formula, space group, functional, result
Ba2Al2O5, P4/mmm, r²SCAN, cell volume V (9 atoms) 119.8 Å³
CuIn2AsS2, "I-4m2, tetragonal", r²SCAN, cell volume V 283.0 Å³; number of atoms in the cell 12; volume per atom 23.58 Å³